DFT results

- CoRhSe4 (P2/m): r2SCAN+rVV10 mean Bader basin volume V_Bader of Co 10.2 Å3, mean Bader basin volume V_Bader of Rh 15.2 Å3, mean Bader basin volume V_Bader of Se 21.4 Å3